Q: What does r²SCAN+U give for Sr3Cr2NbO9 [P-3m1]?
A: The calculated min. direct gap is 0.37 eV.

Task: estimate the r²SCAN with HSE06 band edges result for Li vacancy in LiBO2 [I-42d] (in the growth that favours it most).
Answer: energy of formation for net charge +2 with the electron chemical potential at the VBM 1.01 eV, energy of formation for net charge 0 with the electron chemical potential at the VBM 1.50 eV and energy of formation for net charge -1 with the electron chemical potential at the VBM 3.48 eV

Q: What does HSE06+D3(BJ) give for NiSe2 [P-3m1] (+2.4% biaxial strain in the (0001) plane)?
A: The mean density of states in a window of roughly ±0.2 eV centred on E$_{F}$ is 0.355 states/eV per atom, the mean Fermi velocity ⟨v$_{F}$⟩ is 5.591 10⁵ m/s, the strain energy per atom is 12.39 meV atom⁻¹ and the mean in-plane stress σ$_{∥}$ (positive = tensile) is 4.890 GPa.

Q: What does r2SCAN meta-GGA give for Co$_{3}$Mo$_{4}$ [P6/mmm]?
A: The plasma frequency ω$_{p}$ is 4.27 eV, the r.m.s. Fermi speed is 3.69 ×10⁵ m/s, the interconnect figure of merit ρλ is 10.8 ×10⁻¹⁶ Ω m², the lowest plasma frequency ω$_{p}$ is 4.00 eV, the ω$_{p}$,max is 4.76 eV and the ρ × λ (best axis) is 8.62 ×10⁻¹⁶ Ω m².

Task: estimate the r2SCAN meta-GGA result for Ga$_{5}$Sr$_{6}$N [R-3c].
Answer: elastic stiffness constant C$_{11}$ 70.7 GPa, elastic stiffness constant C$_{12}$ 25.6 GPa, elastic stiffness constant C$_{13}$ 18.6 GPa, elastic stiffness constant C$_{33}$ 79.1 GPa, elastic stiffness constant C$_{44}$ 26.6 GPa and elastic stiffness constant C$_{14}$ 5.4 GPa

Task: estimate the HSE06 hybrid DFT result for In$_{2}$Co$_{3}$Ge [Cmmm].
Answer: average volume per atom 13.7 Å³/atom

Task: estimate the HSE06 hybrid DFT result for a (100)-oriented slab of CdK$_{2}$GeSe$_{4}$ (thickness ≈ 8 Å, indices referred to the ordered cell).
Answer: E$_{vac}$ − E$_{CBM}$ 3.58 eV

Q: What does r2SCAN meta-GGA give for LaCO [C2/m]?
A: The 2p-projected electron count per O site in the occupied bands is 4.7 and the O 2p-band center vs. VBM (occupied states) is -1.52 eV.

Task: estimate the DFT (PBEsol) result for RbC [P-62m].
Answer: ε$_{s}$ 8.9

Q: What does r2SCAN meta-GGA give for MgIn2SiO6 [R3] (remark: without LO-TO splitting)?
A: The highest optical phonon frequency at Γ is 714 1/cm.

Task: estimate the r2SCAN meta-GGA result for LaNi2Cu4 [I4/mmm].
Answer: ρλ product along the least favorable axis 20.8 ×10⁻¹⁶ Ω m²

Task: estimate the HSE06 hybrid DFT result for BaSiO$_{3}$ [R-3m] ((11-20) plane strained biaxially by +2.4%).
Answer: calculated smallest direct gap 5.176 eV

Task: estimate the HSE06 hybrid DFT result for CsAlBP$_{2}$O$_{9}$H [P2$_{1}$/c].
Answer: calculated E$_{g}$ 7.20 eV

Q: What does r2SCAN meta-GGA give for Nb$_{2}$ScK$_{3}$O$_{8}$ [P-3m1]?
A: The d$_{NN}$(Nb–O) is 1.79 angstrom, the d$_{NN}$(Sc–O) is 2.12 angstrom and the d$_{NN}$(K–O) is 2.49 angstrom.

Q: What does r2SCAN meta-GGA give for PtMgBa$_{3}$O$_{6}$ [R-3c]?
A: The per-axis rms displacement of Ba atoms from equilibrium at 298 K is 0.079 angstrom, the per-axis rms displacement of Mg atoms from equilibrium at 298 K is 0.079 angstrom, the per-axis rms displacement of Pt atoms from equilibrium at 298 K is 0.058 angstrom and the per-axis rms displacement of O atoms from equilibrium at 298 K is 0.086 angstrom.

Task: estimate the r2SCAN meta-GGA result for the Hf$_{5}$As$_{4}$(001) surface [I4/m].
Answer: vacuum work function 3.63 eV